hybrid DFT (HSE06) predicts that a Ba-on-In antisite (Ba_In) in BaIn2O4 in #14 (site 4e at 0.44 0.25 0.45) has a charge-state transition level (-/+) referenced to the VBM of 1.09 eV and a charge-state transition level (-/+) under the CBM of 1.69 eV.

r2SCAN+rVV10 with HSE06 band edges gives Ta on Mo's site in MoO3-II in P21/m (remark: further charges may be stable) a charge-state transition level (0/2+) referenced to the VBM of 1.26 eV, a charge-state transition level (0/2+) under the CBM of 2.03 eV, a charge-state transition level (-/0) referenced to the VBM of 1.42 eV and a charge-state transition level (-/0) under the CBM of 1.87 eV.

DD-RSH-CAM predicts that a La-on-In antisite (La_In) in La3InO6 in #36 has a charge-state transition level (+/2+) referenced to the VBM of 1.03 eV, a charge-state transition level (+/2+) under the CBM of 4.40 eV, a charge-state transition level (0/+) referenced to the VBM of 1.63 eV, a charge-state transition level (0/+) under the CBM of 3.81 eV, a charge-state transition level (2-/0) referenced to the VBM of 4.75 eV and a charge-state transition level (2-/0) under the CBM of 0.69 eV.

hybrid DFT (HSE06) predicts that substitutional Si on the In site complexed with substitutional Mg on the In site (Si_In–Mg_In) in bixbyite indium oxide in #206 has a charge-state transition level (0/+) referenced to the VBM of 0.98 eV and a charge-state transition level (0/+) under the CBM of 1.62 eV.

r2SCAN+rVV10 with HSE06 band edges predicts that substitutional N on the Te site (N_Te) in LaGaTe2 in #11 (site 2e at 0.7 0.25 0.42) has a charge-state transition level (-/0) referenced to the VBM of 0.01 eV and a charge-state transition level (-/0) under the CBM of 1.52 eV.

r2SCAN+rVV10 with HSE06 band edges predicts that a vacant In site (Va_In) in BaIn2Se4 in #70 (site 32h at 0.09 0.3 0.25) has a charge-state transition level (+/2+) referenced to the VBM of 0.22 eV, a charge-state transition level (+/2+) under the CBM of 2.45 eV, a charge-state transition level (-/+) referenced to the VBM of 1.22 eV, a charge-state transition level (-/+) under the CBM of 1.45 eV, a charge-state transition level (3-/2-) referenced to the VBM of 2.02 eV and a charge-state transition level (3-/2-) under the CBM of 0.66 eV.

hybrid DFT (HSE06) predicts that a vacant Ir site (Va_Ir) in BiGaIr2S6 in #11 (site 2e at 0.25 0.25 0.75) (remark: further charges may be stable) has a charge-state transition level (-/+) referenced to the VBM of 0.24 eV, a charge-state transition level (-/+) under the CBM of 1.40 eV, a charge-state transition level (2-/-) referenced to the VBM of 0.36 eV, a charge-state transition level (2-/-) under the CBM of 1.28 eV, a charge-state transition level (3-/2-) referenced to the VBM of 0.46 eV and a charge-state transition level (3-/2-) under the CBM of 1.18 eV.

DFT (r2SCAN) gives substitutional N on the O site complexed with substitutional N on the O site (N_O–N_O) in cuprite cuprous oxide a charge-state transition level (-/0) referenced to the VBM of 0.30 eV and a charge-state transition level (2-/-) referenced to the VBM of 0.68 eV.

DD-RSH-CAM predicts that substitutional F on the S site (F_S) in titanium trisulfide in #11 (site 2e at 0.74 0.25 0.45) (remark: further charges may be stable) has a charge-state transition level (0/+) referenced to the VBM of 1.09 eV and a charge-state transition level (0/+) under the CBM of 0.09 eV.

hybrid DFT (HSE06) gives H at an interstitial site (H_i) in BaZnGaF7 in #14 a charge-state transition level (-/+) referenced to the VBM of 5.65 eV and a charge-state transition level (-/+) under the CBM of 1.76 eV.

r2SCAN with HSE06 band edges gives a vacant Hg site (Va_Hg) in HgZnS2 in #115 (remark: further charges may be stable) a charge-state transition level (0/2+) referenced to the VBM of 0.44 eV, a charge-state transition level (0/2+) under the CBM of 1.10 eV, a charge-state transition level (2-/0) referenced to the VBM of 0.59 eV and a charge-state transition level (2-/0) under the CBM of 0.94 eV.

r2SCAN with HSE06 band edges predicts that O vacancy in Cd2(SO4)(OH)2 in C2/c (site 8f at 0.18 0.13 0.8) (remark: further charges may be stable) has a charge-state transition level (0/2+) referenced to the VBM of 2.15 eV and a charge-state transition level (0/2+) under the CBM of 2.42 eV.

hybrid DFT (HSE06) predicts that a Bi interstitial (Bi_i) in orthorhombic bismuth selenide has a charge-state transition level (+/3+) referenced to the VBM of 1.02 eV and a charge-state transition level (+/3+) under the CBM of 0.51 eV.

r2SCAN with HSE06 band edges predicts that an Ag interstitial (Ag_i) in alpha-silver antimony sulfide in #15 has a charge-state transition level (-/+) referenced to the VBM of 1.47 eV and a charge-state transition level (-/+) under the CBM of 0.65 eV.

hybrid DFT (HSE06) predicts that a vacant Cl site (Va_Cl) in heidornite (Na2Ca3B5O8(SO4)2(OH)2Cl) has a charge-state transition level (-/+) referenced to the VBM of 5.16 eV and a charge-state transition level (-/+) under the CBM of 2.35 eV.

hybrid DFT (HSE06) gives Se vacancy in ZnIn2TeSe3 in P1 (site 1a at 0.65 0.62 0.75) (remark: further charges may be stable) a charge-state transition level (0/2+) referenced to the VBM of 0.41 eV and a charge-state transition level (0/2+) under the CBM of 1.24 eV.

DFT (r2SCAN) predicts that substitutional Cu on the Ge site (Cu_Ge) in melt-quenched amorphous GeO2 (mean over sites) (remark: the same calculation in HSE06 failed its lab check; a learned potential made the glass) has a charge-state transition level (-/0) referenced to the VBM of 1.30 eV, a charge-state transition level (2-/-) referenced to the VBM of 3.08 eV and a charge-state transition level (2-/0) referenced to the VBM of 2.19 eV.

hybrid DFT (HSE06) predicts that H at an interstitial site (H_i) in CaFe2O4-type CaCo2O4 has a charge-state transition level (0/+) referenced to the VBM of 1.82 eV and a charge-state transition level (0/+) under the CBM of 1.74 eV.

r2SCAN with HSE06 band edges predicts that O vacancy in Ca2Ta2O7 in C2/m (site 4i at 0.43 0 0.71) has a charge-state transition level (+/2+) referenced to the VBM of 2.98 eV, a charge-state transition level (+/2+) under the CBM of 3.27 eV, a charge-state transition level (0/+) referenced to the VBM of 3.79 eV, a charge-state transition level (0/+) under the CBM of 2.46 eV, a charge-state transition level (-/0) referenced to the VBM of 5.44 eV and a charge-state transition level (-/0) under the CBM of 0.81 eV.

r2SCAN with HSE06 band edges predicts that interstitial H in SrTiSiO5 in C2/c (remark: further charges may be stable) has a charge-state transition level (0/+) referenced to the VBM of 3.70 eV and a charge-state transition level (0/+) under the CBM of 0.82 eV.

r2SCAN+rVV10 with HSE06 band edges gives C vacancy in C8H8Cu2N8 in P21/c (site 4e at 0.44 0.56 0.8) a charge-state transition level (-/0) referenced to the VBM of 2.13 eV and a charge-state transition level (-/0) under the CBM of 1.96 eV.

r2SCAN+rVV10 with HSE06 band edges gives a vacant Se site (Va_Se) in Cd3ZnSe4 in #215 a charge-state transition level (0/2+) referenced to the VBM of 0.83 eV and a charge-state transition level (0/2+) under the CBM of 0.87 eV.

hybrid DFT (HSE06) gives substitutional Li on the Sr site (Li_Sr) in SrMg3TiN4 in #88 (remark: further charges may be stable) a charge-state transition level (-/0) referenced to the VBM of 0.32 eV and a charge-state transition level (-/0) under the CBM of 3.28 eV.

hybrid DFT (HSE06) gives Se on Sb's site in hexagonal Rb3Sb in P63/mmc a charge-state transition level (0/+) referenced to the VBM of 0.63 eV and a charge-state transition level (0/+) under the CBM of 0.02 eV.